Q: What does r2SCAN give for In2Ni2Sc (P-3m1, trigonal)?
A: The volume of the unit cell (5 atoms) is 87.75 Å³.

Task: estimate the PBE result for KPt2B2 (I4/mmm).
Answer: volume of the conventional unit cell (Z = 2) 195.5 Å³

Task: estimate the PET-OMat-S (machine-learned potential) result for In3Al2As5 (I-4m2).
Answer: unit-cell volume (20 atoms) 540.6 Å³

Q: What does PBEsol give for AgAuY2 (Fm-3m, cubic)?
A: The cell volume (Z = 4) is 361.7 Å³ and the volume per atom is 22.61 Å³.